{"compound": "La2PdZn4Si3", "space_group": "P-4m2, No. 115", "method": "r2SCAN", "EFG V_zz (La) [×10²¹ V/m²]": -5.91, "EFG asymmetry parameter η at the La site": 0.58, "La quadrupolar coupling constant C_Q (absolute value) [MHz]": 29.5, "highest pure quadrupole resonance frequency of lanthanum [MHz]": 6.09, "EFG V_zz (Pd) [×10²¹ V/m²]": -3.74, "EFG asymmetry parameter η at the Pd site": 0.00}
{"compound": "dihafnium nitride", "space_group": "I4_1/amd, No. 141", "method": "r2SCAN", "ρ × λ (worst axis) [×10⁻¹⁶ Ω m²]": 17.4}
{"compound": "V2O3(SO4)2", "space_group": "P2_1/c, No. 14", "method": "HSE06", "calculated energy gap [eV]": 3.82}
{"compound": "CrSb2S6", "space_group": "C2/m, No. 12", "system": "T = 300 K", "method": "r²SCAN+rVV10", "median speed of heat-carrying phonons along the lowest-κ direction [km s⁻¹]": 1.6, "τ_median of heat carriers along the axis of smallest κ [ps]": 71}
{"compound": "Mg3Ga2O6", "space_group": "R3m", "method": "HSE06", "elastic stiffness constant C33 [GPa]": 263.9, "elastic stiffness constant C44 [GPa]": 56.57, "VRH Poisson's ratio": 0.352, "polycrystalline longitudinal elastic wave velocity v_l [km s⁻¹]": 7.409, "v_t (polycrystal) [km s⁻¹]": 3.542, "Debye characteristic temperature from elastic data [K]": 532.8}
{"compound": "Hf8Co3Cu", "space_group": "C222", "method": "r2SCAN", "ρ × λ (worst axis) [×10⁻¹⁶ Ω m²]": 28.1, "degree of transport spin polarisation [%]": -16}
{"compound": "InSi", "space_group": "P-3m1, No. 164", "method": "r2SCAN", "mass per unit volume [g/cm3]": 5.15, "E_hull (compound itself excluded from the hull) [meV atom⁻¹]": 211, "E_coh [eV/atom]": 3.32, "total DOS at the Fermi energy [per eV per atom]": 0.26}
{"compound": "HfIr", "space_group": "P21/m", "method": "r2SCAN", "ΔH_f [eV/atom]": -1.00, "observed": "HfIr (phase not stated): formation enthalpy -196.1 kJ/mol (crystal structure not reported)"}
{"compound": "LaNi2B2", "space_group": "C2/c", "method": "r2SCAN", "unscreened Drude plasma frequency ħω_p [eV]": 3.05, "minimum unscreened plasma energy over polarizations [eV]": 2.77, "lowest-energy plasmon [eV]": 14.86, "solar absorptance α_s (opaque) [%]": 46, "visible light transmission (VLT) through a 10 nm film [%]": 26, "hyperbolic window width [eV]": 0.00}
{"compound": "AgIn3P2Se2", "space_group": "P-4m2", "system": "Ag vacancy", "method": "r²SCAN+rVV10 with HSE06 band edges", "acceptor ionization energy (0/-) [eV]": 0.07, "E_CBM - E(0/-) [eV]": 0.88}
{"compound": "PrLuSe3", "space_group": "Cmcm, No. 63", "method": "r²SCAN+rVV10", "m_e*[100] [mₑ]": 0.38, "electron m* (∥ c) [mₑ]": 0.62, "electron m* (∥ b) [mₑ]": 0.78}
{"compound": "KLiTiF6", "space_group": "P21/c", "method": "r2SCAN", "modulus of rigidity (G) [GPa]": 11, "Young modulus [GPa]": 26}